- C8H20Cu2I2N4S4 (P-1): r²SCAN+D3(BJ) volume of the conventional unit cell 482.2 Å³, number of atoms in the cell 40
- monoclinic B₆Nd₂Re₃ (C2/c, no. 15): DFT-r2SCAN cell volume 547.4 Å³, number of formula units Z 4, volume per atom 12.44 Å³
- tetragonal LiO₂Ti (P4/mmm, no. 123): CHGNet 0.3.0 (machine-learned potential) unit-cell volume 35.29 Å³, number of formula units Z 1, volume per atom 8.823 Å³
- In2GaAsSb2 (Imm2): MACE-MPA-0 (machine-learned potential) unit cell volume 381.7 Å³, number of formula units Z 2, volume per atom 31.81 Å³
- orthorhombic SbSc₄Te₃ (Pmm2, no. 25): DFT-HSE06 volume of the conventional unit cell 204.6 Å³, number of atoms in the cell 8
- monoclinic BiO₃Sb (P2₁, no. 4): SevenNet-0 (machine-learned potential) volume of the unit cell 343.3 Å³, number of formula units Z 4
- tetragonal Pd₇Ti (I4/mmm, no. 139): GFN1-xTB (tight binding) unit cell volume (16 atoms) 246.7 Å³, volume per atom 15.42 Å³
- orthorhombic Ag₂AuIn (Pmmm, no. 47): DFT-PBEsol cell volume 71.12 Å³, number of atoms in the cell 4
- Hf2V2SSe7 (P3m1): r²SCAN+D3(BJ) volume of the unit cell 268.6 Å³, number of atoms in the cell 12, volume per atom 22.38 Å³
- orthorhombic As₃Ga₃NSb (Amm2, no. 38): DFT-HSE06 cell volume V 341.2 Å³, number of atoms in the cell 16
- orthorhombic Nb₆TaTi (Amm2, no. 38): DFT-r2SCAN unit cell volume 286.8 Å³, number of formula units Z 2
- AlRhPdZn (F-43m): DFT-PBEsol unit cell volume 215.1 Å³, number of atoms in the cell 16, volume per atom 13.44 Å³
- rhombohedral SeZn (R3m, no. 160): Stillinger-Weber (force field) unit cell volume (hexagonal axes) 683.2 Å³, number of atoms in the cell 30, volume per atom 22.77 Å³
- Sc3Mn3Ge2Si (P-62m): DFT-PBE volume of the conventional unit cell (9 atoms) 145.1 Å³, volume per atom 16.12 Å³
- tetragonal Ag₂ScY (P4/mmm, no. 123): DFT-r2SCAN volume of the unit cell (4 atoms) 87.28 Å³
- orthorhombic HfSi₈Ti₃ (Amm2, no. 38): optB88-vdW unit cell volume 366.4 Å³, number of formula units Z 2